| Crystal | Space group | Method | Result |
|---|---|---|---|
| La2Ga3Al5 | P-4m2 | DFT-r2SCAN | field gradient Vzz (La) 4.16 ×10²¹ V/m²; field gradient's asymmetry (La) 0.18; quadrupole coupling size (La) 20.7 MHz; highest NQR line (La) 4.43 MHz |
| Sr$_{4}$GeBr$_{4}$ | C2/m | r²SCAN+rVV10 | field gradient Vzz (Ge) 2.16 ×10²¹ V/m²; field gradient's asymmetry (Ge) 0.77; quadrupole coupling size (Ge) 10.3 MHz; highest NQR line (Ge) 1.62 MHz |
| strontium-intercalated graphite (SrC$_{6}$) | - | DFT-r2SCAN | field gradient Vzz (Sr) -9.64 ×10²¹ V/m²; field gradient's asymmetry (Sr) 0.00; quadrupole coupling size (Sr) 71.1 MHz; highest NQR line (Sr) 11.9 MHz; field gradient Vzz (C) 0.72 ×10²¹ V/m²; field gradient's asymmetry (C) 0.03 |
| Cr$_{2}$FeZnN | P4/mmm | DFT-r2SCAN | field gradient Vzz (Zn) -1.11 ×10²¹ V/m²; field gradient's asymmetry (Zn) 0.00; quadrupole coupling size (Zn) 3.26 MHz; highest NQR line (Zn) 0.978 MHz; field gradient Vzz (N) 1.31 ×10²¹ V/m²; field gradient's asymmetry (N) 0.00 |
| K$_{4}$IBr$_{2}$Cl | Imma | r²SCAN+rVV10 | field gradient Vzz (I) -2.35 ×10²¹ V/m²; field gradient's asymmetry (I) 0.25; quadrupole coupling size (I) 39.1 MHz; highest NQR line (I) 11.6 MHz; field gradient Vzz (Cl) 0.76 ×10²¹ V/m²; field gradient's asymmetry (Cl) 0.31 |
| V$_{3}$Co$_{2}$Pt$_{2}$ | Cmmm | DFT-r2SCAN | field gradient Vzz (Co) 2.82 ×10²¹ V/m²; field gradient's asymmetry (Co) 0.47; quadrupole coupling size (Co) 28.7 MHz; highest NQR line (Co) 6.00 MHz |
| åkermanite-type Ba$_{2}$CoGe$_{2}$O$_{7}$ | - | r²SCAN+U | field gradient Vzz (Ba) -8.92 ×10²¹ V/m²; field gradient's asymmetry (Ba) 0.49; quadrupole coupling size (Ba) 50.9 MHz; highest NQR line (Ba) 26.5 MHz; field gradient Vzz (Co) 5.30 ×10²¹ V/m²; field gradient's asymmetry (Co) 0.00 |
| Li3ScBr4Cl2 | C2 | DFT-r2SCAN | field gradient Vzz (Sc) -0.50 ×10²¹ V/m²; field gradient's asymmetry (Sc) 0.37; quadrupole coupling size (Sc) 2.69 MHz; highest NQR line (Sc) 0.567 MHz; field gradient Vzz (Cl) -3.00 ×10²¹ V/m²; field gradient's asymmetry (Cl) 0.84 |
| LaNi$_{5}$Si$_{2}$ | Immm | DFT-r2SCAN | field gradient Vzz (La) 5.08 ×10²¹ V/m²; field gradient's asymmetry (La) 0.20; quadrupole coupling size (La) 25.3 MHz; highest NQR line (La) 5.41 MHz; field gradient Vzz (Si) 1.74 ×10²¹ V/m²; field gradient's asymmetry (Si) 0.55 |
| KZnUTe$_{3}$ | P2$_{1}$/m | r²SCAN+rVV10 | field gradient Vzz (K) 0.92 ×10²¹ V/m²; field gradient's asymmetry (K) 0.28; quadrupole coupling size (K) 1.33 MHz; highest NQR line (K) 0.676 MHz; field gradient Vzz (Zn) -1.76 ×10²¹ V/m²; field gradient's asymmetry (Zn) 0.08 |
| InHfTaO$_{6}$ | P$\bar{3}$1c | DFT-r2SCAN | field gradient Vzz (O) 4.84 ×10²¹ V/m²; field gradient's asymmetry (O) 0.41; quadrupole coupling size (O) 3.00 MHz; highest NQR line (O) 0.872 MHz |
| BaAu4Al4 | P42/nmc | DFT-r2SCAN | field gradient Vzz (Ba) -6.91 ×10²¹ V/m²; field gradient's asymmetry (Ba) 0.00; quadrupole coupling size (Ba) 39.4 MHz; highest NQR line (Ba) 19.7 MHz; field gradient Vzz (Al) 0.83 ×10²¹ V/m²; field gradient's asymmetry (Al) 0.14 |
| Ag2AuGeSe4 | I-4 | r²SCAN+rVV10 | field gradient Vzz (Ge) 0.07 ×10²¹ V/m²; field gradient's asymmetry (Ge) 0.00; quadrupole coupling size (Ge) 0.320 MHz; highest NQR line (Ge) 0.053 MHz; field gradient Vzz (Se) 25.9 ×10²¹ V/m²; field gradient's asymmetry (Se) 0.39 |
| CoNi9Zn2 | P4/mmm | DFT-r2SCAN | field gradient Vzz (Co) 3.18 ×10²¹ V/m²; field gradient's asymmetry (Co) 0.00; quadrupole coupling size (Co) 32.3 MHz; highest NQR line (Co) 6.93 MHz; field gradient Vzz (Zn) 0.20 ×10²¹ V/m²; field gradient's asymmetry (Zn) 0.00 |
| La$_{2}$Ga$_{2}$Sn | Cmcm | DFT-r2SCAN | field gradient Vzz (Sn) -10.9 ×10²¹ V/m²; field gradient's asymmetry (Sn) 0.50 |
| C$_{3}$H$_{9}$IN$_{6}$O | P$\bar{1}$ | r²SCAN+rVV10 | field gradient Vzz (O) -15.3 ×10²¹ V/m²; field gradient's asymmetry (O) 0.74; quadrupole coupling size (O) 9.44 MHz; highest NQR line (O) 2.61 MHz; field gradient Vzz (I) 6.15 ×10²¹ V/m²; field gradient's asymmetry (I) 0.64 |
| Pd$_{8}$SbTe$_{2}$ | C2/m | DFT-r2SCAN | field gradient Vzz (Sb) 12.5 ×10²¹ V/m²; field gradient's asymmetry (Sb) 0.62; quadrupole coupling size (Sb) 164 MHz; highest NQR line (Sb) 46.1 MHz; field gradient Vzz (Te) 5.17 ×10²¹ V/m²; field gradient's asymmetry (Te) 0.86 |
| Li$_{3}$USn$_{2}$Te$_{6}$ | C2/m | r²SCAN+rVV10 | field gradient Vzz (Sn) -0.87 ×10²¹ V/m²; field gradient's asymmetry (Sn) 0.58 |
| La$_{3}$Cu$_{2}$Zn$_{2}$P$_{4}$ | P$\bar{3}$m1 | DFT-r2SCAN | field gradient Vzz (Cu) 3.60 ×10²¹ V/m²; field gradient's asymmetry (Cu) 0.00; quadrupole coupling size (Cu) 19.2 MHz; highest NQR line (Cu) 9.59 MHz; field gradient Vzz (Zn) 1.19 ×10²¹ V/m²; field gradient's asymmetry (Zn) 0.00 |
| Tl$_{2}$Zr$_{2}$S$_{5}$ | C2/c | r²SCAN+rVV10 | field gradient Vzz (Tl) -7.76 ×10²¹ V/m²; field gradient's asymmetry (Tl) 0.56; field gradient Vzz (Zr) 6.66 ×10²¹ V/m²; field gradient's asymmetry (Zr) 0.48; quadrupole coupling size (Zr) 28.3 MHz; highest NQR line (Zr) 8.16 MHz |
| potassium hexaboride | Pm$\bar{3}$m | DFT-r2SCAN | field gradient Vzz (K) 0.00 ×10²¹ V/m²; field gradient Vzz (B) -1.76 ×10²¹ V/m²; field gradient's asymmetry (B) 0.00; quadrupole coupling size (B) 1.73 MHz; highest NQR line (B) 0.866 MHz |
| Ti$_{8}$CrGe$_{2}$ | Immm | DFT-r2SCAN | field gradient Vzz (Cr) 5.22 ×10²¹ V/m²; field gradient's asymmetry (Cr) 0.79; quadrupole coupling size (Cr) 18.9 MHz; highest NQR line (Cr) 10.4 MHz; field gradient Vzz (Ge) 3.06 ×10²¹ V/m²; field gradient's asymmetry (Ge) 0.91 |
| NiCuAu | Cmcm | DFT-r2SCAN | field gradient Vzz (Ni) -2.41 ×10²¹ V/m²; field gradient's asymmetry (Ni) 0.23; quadrupole coupling size (Ni) 9.45 MHz; highest NQR line (Ni) 4.77 MHz; field gradient Vzz (Cu) 1.00 ×10²¹ V/m²; field gradient's asymmetry (Cu) 0.53 |
| PaICl | C2/m | r²SCAN+rVV10 | field gradient Vzz (I) 10.3 ×10²¹ V/m²; field gradient's asymmetry (I) 0.10; quadrupole coupling size (I) 171 MHz; highest NQR line (I) 51.2 MHz; field gradient Vzz (Cl) -0.82 ×10²¹ V/m²; field gradient's asymmetry (Cl) 0.31 |
| FeSnCl$_{4}$ | P2$_{1}$/c | r²SCAN+U+rVV10 | field gradient Vzz (Fe) 18.3 ×10²¹ V/m²; field gradient's asymmetry (Fe) 0.05; field gradient Vzz (Sn) -8.45 ×10²¹ V/m²; field gradient's asymmetry (Sn) 0.29 |
| MgHgSe$_{2}$ | P$\bar{4}$m2 | r²SCAN+rVV10 | field gradient Vzz (Mg) 0.42 ×10²¹ V/m²; field gradient's asymmetry (Mg) 0.00; quadrupole coupling size (Mg) 2.01 MHz; highest NQR line (Mg) 0.604 MHz; field gradient Vzz (Se) -12.4 ×10²¹ V/m²; field gradient's asymmetry (Se) 0.92 |
| tarbuttite (zinc hydroxyphosphate) | - | DFT-r2SCAN | field gradient Vzz (H) 3.88 ×10²¹ V/m²; field gradient's asymmetry (H) 0.02; quadrupole coupling size (H) 0.268 MHz; highest NQR line (H) 0.203 MHz; field gradient Vzz (P) -1.17 ×10²¹ V/m²; field gradient's asymmetry (P) 0.31 |
| xenotime ytterbium phosphate | - | DFT-r2SCAN | field gradient Vzz (P) -0.86 ×10²¹ V/m²; field gradient's asymmetry (P) 0.11; field gradient Vzz (O) 9.07 ×10²¹ V/m²; field gradient's asymmetry (O) 0.18; quadrupole coupling size (O) 5.62 MHz; highest NQR line (O) 1.67 MHz |
| (SCl$_{3}$)(ICl$_{4}$) | P2$_{1}$/c | r²SCAN+rVV10 | field gradient Vzz (S) -14.8 ×10²¹ V/m²; field gradient's asymmetry (S) 0.08; quadrupole coupling size (S) 24.9 MHz; highest NQR line (S) 12.5 MHz; field gradient Vzz (I) -176 ×10²¹ V/m²; field gradient's asymmetry (I) 0.03 |
| YRhGe | Pnma | DFT-r2SCAN | field gradient Vzz (Y) 3.40 ×10²¹ V/m²; field gradient's asymmetry (Y) 0.81; field gradient Vzz (Rh) 5.08 ×10²¹ V/m²; field gradient's asymmetry (Rh) 0.41; field gradient Vzz (Ge) 3.67 ×10²¹ V/m²; field gradient's asymmetry (Ge) 0.53 |
| La$_{2}$AuAs$_{2}$O | C2/m | DFT-r2SCAN | field gradient Vzz (O) 0.57 ×10²¹ V/m²; field gradient's asymmetry (O) 0.80; quadrupole coupling size (O) 0.352 MHz; highest NQR line (O) 0.096 MHz |
| LaNiAl$_{9}$ | P6$_{3}$/mmc | DFT-r2SCAN | field gradient Vzz (La) -4.19 ×10²¹ V/m²; field gradient's asymmetry (La) 0.00; quadrupole coupling size (La) 20.8 MHz; highest NQR line (La) 4.47 MHz; field gradient Vzz (Ni) 0.28 ×10²¹ V/m²; field gradient's asymmetry (Ni) 0.00 |